compound  space group  case  theory  result
SrGd2O4(001) [Pnma]/CaO(100) [Fm-3m]  -  -  r²SCAN+rVV10  work of separation 1.23 J/m²; shortest distance across 2.36 Å; interface dipole 0.85 eV
GdAl  Pbcm, no. 57  -  r2SCAN meta-GGA  bulk modulus 62 GPa
Li2GeO3  Cmc21  Cl on O's site, site 8b at 0.15 0.18 0.4  r²SCAN with HSE06 band edges  transition level above valence band (+1/-1) 4.20 eV; transition level below conduction band (+1/-1) 1.47 eV
Li2Ni2InO5  C2/m, no. 12  -  r2SCAN meta-GGA  volume 9.4 Å³ per atom